DFT results

According to DFT-r2SCAN, Cu2MgCr4S8 (R-3m, #166) has a constant-volume heat capacity at 50 K of 57 J/(mol K), a constant-volume heat capacity at 100 K of 165 J/(mol K), a constant-volume heat capacity at 200 K of 290 J/(mol K), a constant-volume heat capacity at 298 K of 332 J/(mol K), a constant-volume heat capacity at 600 K of 363 J/(mol K) and a constant-volume heat capacity at 1000 K of 370 J/(mol K).
At the DFT-PBEsol level, Sc2SbAs (P4/mmm, #123) (remark: doubtful: differences from other cells or methods may come from unequal k-meshes, smearings or other settings) shows a linear CTE α_avg (300 K) of 12.15 10⁻⁶/K, a Grüneisen parameter at 300 K of 1.653, a heat capacity C_p at 300 K of 96.28 J/(mol K) and a S at 298.15 K of 132.36 J/(mol K).
According to r2SCAN, harmonic, at constant volume, Cu2Cd3P10 (R3m, #160) has a lattice specific heat at 298 K in the harmonic approximation (r2SCAN) of 322 J/(mol K).
At the DFT-r2SCAN level, VIrGe (F-43m, #216) shows a vibrational entropy at 50 K of 6.0 J/(mol K), a vibrational entropy at 100 K of 24.0 J/(mol K), a vibrational entropy at 200 K of 60.0 J/(mol K), a vibrational entropy at 298 K of 86.1 J/(mol K), a vibrational entropy at 600 K of 136.2 J/(mol K) and a vibrational entropy at 1000 K of 174.0 J/(mol K).